First-principles data

| Formula | Space group | Method | Starting DFT (r2SCAN) gap for G0W0 [eV] |
|---|---|---|---|
| alpha-lithium nitride | - | derived from DFT (r2SCAN) | 1.48 |
| Ag2B2Se3S | C2, #5 | derived from DFT (r2SCAN) | 2.10 |
| CdAg2SiSeS3 | Cm, #8 | derived from DFT (r2SCAN) | 1.20 |
| Cu2MgGeTe4 | I-42m | derived from DFT (r2SCAN) | 0.37 |